[r²SCAN+rVV10] Zr4Pb2C3 (No. 164): volume of the unit cell = 154.7 Å³, number of formula units Z = 1
[DFT-PBEsol] GaAlS2Se (No. 8): volume of the unit cell = 224.5 Å³, number of formula units Z = 2
[r²SCAN+rVV10] rhenium selenide sulfide (No. 2): volume of the unit cell (Z = 4) = 236.6 Å³
[MACE-MPA-0 (machine-learned potential)] Hf2TiSiO8 (Cmm2): volume of the unit cell = 261.5 Å³, number of formula units Z = 2
[DFT-HSE06] Fe2PdAl3 (No. 164) (remark: doubtful: a missing or small moment may come from starting with too little spin, or none): volume of the unit cell (Z = 1) = 73.12 Å³
[DFT-PBEsol] Ca4Mg (No. 87): volume of the unit cell (10 atoms) = 367.5 Å³, volume per atom = 36.75 Å³
[OFR2] Cs2KMoBr6 (No. 225): volume of the unit cell = 1416 Å³, number of atoms in the cell = 40
[PET-OMAD-S (machine-learned potential)] WS3 (P6/mmm): volume of the unit cell = 324.0 Å³, number of atoms in the cell = 12